Crystal	Symmetry	Method	Result
Ga3NAs2	Cm	PBE	unit-cell volume (24 atoms) 459.3 Å³; volume per atom 19.14 Å³
MgRhF6	R-3	PBEsol	cell volume V (hexagonal axes, Z = 3) 301.4 Å³; volume per atom 12.56 Å³
AgAu	Pmma	r²SCAN+SOC	unit cell volume 69.21 Å³; number of formula units Z 2; volume per atom 17.30 Å³
silver tantalate	R3c	PBE	unit cell volume (hexagonal axes) 374.1 Å³; number of atoms in the cell 30